DFT results

Compound & Symmetry & Method & r2SCAN frequency of the lowest optical mode at Γ (negative values denote imaginary frequencies) [cm^-1] & Largest vibrational wavenumber at the Brillouin-zone centre (r2SCAN, LO shift omitted) [cm^-1] & Lowest cell-doubling phonon frequency (r2SCAN, negative if imaginary) [cm^-1] & Largest imaginary phonon frequency (r2SCAN, given as negative, 0 if none) [cm^-1] & r²SCAN maximum phonon frequency ω_max [cm^-1] & r2SCAN phonon frequency averaged over all modes [cm^-1] \\
\hline
BeRh2 & I4/mmm & r²SCAN, harmonic & 112 & 471 & 103 & 0 & 471 & 251 \\
dinickel silicide & P-62m & r²SCAN, harmonic & 150 & 412 & 91 & 0 & 429 & 242 \\
tantalum(V) oxide & I-4 & r²SCAN, harmonic & 36 & 1021 & 30 & 0 & 1059 & 372 \\